First-principles data

According to r2SCAN+rVV10, CaNi [P63/mmc] has an elastic constant (C11) of 86.8 GPa, an elastic constant (C12) of 28.6 GPa, an elastic constant (C13) of 13.6 GPa, an elastic constant (C33) of 48.7 GPa and an elastic constant (C44) of 7.1 GPa. According to r2SCAN+U, Mn2FeO5 [Cmcm] has an elastic constant (C44) of 84.4 GPa, an elastic constant (C55) of 78.3 GPa and an elastic constant (C66) of 41.2 GPa. At the r2SCAN level, europia (Eu2O3) [C2/m] shows an elastic constant (C11) of 147 GPa, an elastic constant (C12) of 123 GPa, an elastic constant (C13) of 54.2 GPa, an elastic constant (C22) of 236 GPa, an elastic constant (C23) of 88.6 GPa and an elastic constant (C33) of 248 GPa. At the r2SCAN+U level, FeSb4O12 [P1] shows an elastic constant (C44) of 59.1 GPa, an elastic constant (C55) of 56.3 GPa, an elastic constant (C66) of 121 GPa, an elastic constant (C14) of 12.7 GPa, an elastic constant (C15) of 3.1 GPa and an elastic constant (C16) of -6.4 GPa. At the r2SCAN level, Li3Zr4F19 [P-1] shows an elastic constant (C44) of 36.2 GPa, an elastic constant (C55) of 30.9 GPa, an elastic constant (C66) of 26.2 GPa, an elastic constant (C14) of -4.9 GPa, an elastic constant (C15) of -2.0 GPa and an elastic constant (C16) of 6.1 GPa. At the r2SCAN+U level, AgFe(SO4)2 [C2/m] shows an elastic constant (C44) of 23.2 GPa, an elastic constant (C55) of 17.5 GPa, an elastic constant (C66) of 36.2 GPa, an elastic constant (C15) of -17.7 GPa, an elastic constant (C25) of -16.6 GPa and an elastic constant (C35) of -17.5 GPa. At the r2SCAN level, Ni4Zn5Ga [C2/m] shows an elastic constant (C11) of 197 GPa, an elastic constant (C12) of 75.9 GPa, an elastic constant (C13) of 103 GPa, an elastic constant (C22) of 199 GPa, an elastic constant (C23) of 109 GPa and an elastic constant (C33) of 207 GPa. At the r2SCAN+rVV10 level, LaTeCl [Pnma] shows an elastic constant (C44) of 34.5 GPa, an elastic constant (C55) of 29.5 GPa and an elastic constant (C66) of 43.6 GPa. At the r2SCAN level, CsC3ON3 [P21/c] shows an elastic constant (C44) of 5.4 GPa, an elastic constant (C55) of 11.3 GPa, an elastic constant (C66) of 3.4 GPa, an elastic constant (C15) of -3.2 GPa, an elastic constant (C25) of 0.6 GPa and an elastic constant (C35) of -1.3 GPa. At the r2SCAN level, SrCa2Ga3 [Cmmm] shows an elastic constant (C11) of 81.5 GPa, an elastic constant (C12) of 5.0 GPa, an elastic constant (C13) of 28.7 GPa, an elastic constant (C22) of 83.0 GPa, an elastic constant (C23) of 28.7 GPa and an elastic constant (C33) of 56.8 GPa. According to r2SCAN, MgMnMo2N4 [P2/c] has an elastic constant (C44) of 187 GPa, an elastic constant (C55) of 95.7 GPa, an elastic constant (C66) of 89.6 GPa, an elastic constant (C15) of -0.2 GPa, an elastic constant (C25) of -3.9 GPa and an elastic constant (C35) of 2.5 GPa. At the r2SCAN level, LaZrS3 [Cmcm] shows an elastic constant (C11) of 164 GPa, an elastic constant (C12) of 60.5 GPa, an elastic constant (C13) of 55.3 GPa, an elastic constant (C22) of 116 GPa, an elastic constant (C23) of 73.2 GPa and an elastic constant (C33) of 175 GPa. According to r2SCAN, BaIrGa4 [Pmma] has an elastic constant (C11) of 112 GPa, an elastic constant (C12) of 57.8 GPa, an elastic constant (C13) of 32.5 GPa, an elastic constant (C22) of 120 GPa, an elastic constant (C23) of 39.4 GPa and an elastic constant (C33) of 84.2 GPa. At the r2SCAN+U level, CsV2O5 [P21/c] shows an elastic constant (C44) of 21.6 GPa, an elastic constant (C55) of 17.8 GPa, an elastic constant (C66) of 17.0 GPa, an elastic constant (C15) of -0.8 GPa, an elastic constant (C25) of -3.2 GPa and an elastic constant (C35) of 4.4 GPa. At the r2SCAN level, Ag2Mg2AsO6 [C2/m] shows an elastic constant (C44) of 8.5 GPa, an elastic constant (C55) of 25.7 GPa, an elastic constant (C66) of 76.4 GPa, an elastic constant (C15) of -6.9 GPa, an elastic constant (C25) of -8.6 GPa and an elastic constant (C35) of -61.4 GPa. According to r2SCAN+rVV10, C5H4AgF3N2O3S [C2/c] has an elastic constant (C44) of 11.4 GPa, an elastic constant (C55) of 5.2 GPa, an elastic constant (C66) of 7.4 GPa, an elastic constant (C15) of 0.8 GPa, an elastic constant (C25) of 0.9 GPa and an elastic constant (C35) of -2.4 GPa. According to r2SCAN, Sr5Ga2 [C2/c] has an elastic constant (C44) of 12.6 GPa, an elastic constant (C55) of 11.8 GPa, an elastic constant (C66) of 8.8 GPa, an elastic constant (C15) of 1.3 GPa, an elastic constant (C25) of 0.6 GPa and an elastic constant (C35) of -0.3 GPa. At the r2SCAN level, Nb2VC2 [C2/m] shows an elastic constant (C44) of 98.4 GPa, an elastic constant (C55) of 144 GPa, an elastic constant (C66) of 123 GPa, an elastic constant (C15) of 1.9 GPa, an elastic constant (C25) of 8.6 GPa and an elastic constant (C35) of -2.2 GPa. At the r2SCAN level, Sr5Al4 [C2/m] shows an elastic constant (C44) of 22.0 GPa, an elastic constant (C55) of 15.0 GPa, an elastic constant (C66) of 22.5 GPa, an elastic constant (C15) of -4.0 GPa, an elastic constant (C25) of 4.0 GPa and an elastic constant (C35) of -12.0 GPa. At the r2SCAN+U level, MgVP2O7 [P-1] shows an elastic constant (C24) of -31.2 GPa, an elastic constant (C25) of -0.3 GPa, an elastic constant (C26) of -7.7 GPa, an elastic constant (C34) of -29.8 GPa, an elastic constant (C35) of 2.8 GPa and an elastic constant (C36) of -10.1 GPa. According to r2SCAN+rVV10, C9H18N4O6 [P1] has an elastic constant (C44) of 9.9 GPa, an elastic constant (C55) of 9.6 GPa, an elastic constant (C66) of 13.7 GPa, an elastic constant (C14) of 2.9 GPa, an elastic constant (C15) of 3.2 GPa and an elastic constant (C16) of -6.6 GPa. At the r2SCAN level, HfSnF6 [Fm-3m] shows an elastic constant (C11) of 124 GPa, an elastic constant (C12) of 19.8 GPa and an elastic constant (C44) of 3.4 GPa. At the r2SCAN level, SrPtSi2 [Cmcm] shows an elastic constant (C11) of 149 GPa, an elastic constant (C12) of 57.5 GPa, an elastic constant (C13) of 61.0 GPa, an elastic constant (C22) of 174 GPa, an elastic constant (C23) of 92.0 GPa and an elastic constant (C33) of 152 GPa. At the r2SCAN level, ZnReF6 [R-3] shows an elastic constant (C15) of 1.5 GPa.